| formula | space group | functional | calculated band gap with spin-orbit coupling [eV] |
|---|---|---|---|
| HfZr4Zn3 | P4/mmm | DFT (r2SCAN) | 0.00 |
| ThRhSiH | No. 129 | DFT (r2SCAN) | 0.00 |
| TlPdTe | C2/m | hybrid DFT (HSE06) | 0.00 |
| InAl2SnS6 | C2/c | hybrid DFT (HSE06) | 0.00 |